DFT results

* O₆SnTi₂ (No. 15): DFT (r2SCAN) unit cell volume 400.3 Å³, number of atoms in the cell 36
* AlGaP₂ (No. 31): PET-OMAD-S+D3(BJ) (machine-learned potential) unit cell volume 158.1 Å³, number of formula units Z 2, volume per atom 19.76 Å³
* Be₂PdS₃ (No. 115): hybrid DFT (HSE06) volume of the unit cell (12 atoms) 189.0 Å³, volume per atom 15.75 Å³
* Co₁₀NiRh₅ (No. 6): PET-OMat-S (machine-learned potential) cell volume 191.9 Å³, number of atoms in the cell 16, volume per atom 11.99 Å³
* MoPt2-type VPt2 (Immm): vdW-DF-cx unit cell volume 85.76 Å³, number of formula units Z 2
* GeO₄Zr (No. 141): rigid-ion Morse (force field) unit cell volume (24 atoms) 283.5 Å³
* AlBeNa₃O₈Si₂ (No. 18): DFT (r2SCAN) unit cell volume (30 atoms) 357.6 Å³
* Mg3Rh2Cu2CdSb4 (P-4m2): r²SCAN+rVV10 volume of the conventional unit cell 237.5 Å³, number of formula units Z 1